DFT results

We ran DFT-r2SCAN on Sr3Zn3Ga8 [Immm] and found that its Im ε_inter at ħω = 0.5 eV is 90, its Im ε_inter at ħω = 0.75 eV is 45, its Im ε_inter at ħω = 1 eV is 34, its Im ε_inter at ħω = 1.25 eV is 39, its Im ε_inter at ħω = 1.5 eV is 33 and its Im ε_inter at ħω = 2 eV is 29.
When Mg2TaAl5 [I4/mmm] is calculated with DFT-r2SCAN, the Im ε_inter at ħω = 0.5 eV is 40, the Im ε_inter at ħω = 0.75 eV is 42, the Im ε_inter at ħω = 1 eV is 32, the Im ε_inter at ħω = 1.25 eV is 34, the Im ε_inter at ħω = 1.5 eV is 42 and the Im ε_inter at ħω = 2 eV is 34.
When La3Ag4Al4 [Immm] is calculated with DFT-r2SCAN, the Im ε_inter at ħω = 0.5 eV is 87, the Im ε_inter at ħω = 0.75 eV is 45, the Im ε_inter at ħω = 1 eV is 28, the Im ε_inter at ħω = 1.25 eV is 19, the Im ε_inter at ħω = 1.5 eV is 13 and the Im ε_inter at ħω = 2 eV is 11.
We ran r²SCAN+rVV10 on Sn4AsSe3 [I4/mmm] and found that its Im ε_inter at ħω = 3 eV is 18 and its Im ε_inter at ħω = 5 eV is 4.1.
We ran DFT-r2SCAN on VMnRuPt [Pmmm] and found that its Im ε_inter at ħω = 3 eV is 24 and its Im ε_inter at ħω = 5 eV is 8.0.
We ran DFT-r2SCAN on LaYPd4 [Cmcm] and found that its Im ε_inter at ħω = 0.5 eV is 47, its Im ε_inter at ħω = 0.75 eV is 44, its Im ε_inter at ħω = 1 eV is 33, its Im ε_inter at ħω = 1.25 eV is 20, its Im ε_inter at ħω = 1.5 eV is 14 and its Im ε_inter at ħω = 2 eV is 15.
We ran DFT-r2SCAN on Sr2IrInC [P4/mmm] and found that its Im ε_inter at ħω = 3 eV is 5.3 and its Im ε_inter at ħω = 5 eV is 3.9.
We ran DFT-r2SCAN on Ca4RuIr2 [C2/m] and found that its Im ε_inter at ħω = 0.5 eV is 6.5, its Im ε_inter at ħω = 0.75 eV is 4.6, its Im ε_inter at ħω = 1 eV is 10, its Im ε_inter at ħω = 1.25 eV is 13, its Im ε_inter at ħω = 1.5 eV is 13 and its Im ε_inter at ħω = 2 eV is 16.